{"compound": "monoclinic Ba2As3P3", "space_group": "No. 8", "method": "PET-OMat-S (machine-learned potential)", "volume of the conventional unit cell [Å³]": 437.9, "number of formula units Z": 2, "volume per atom [Å³]": 27.37}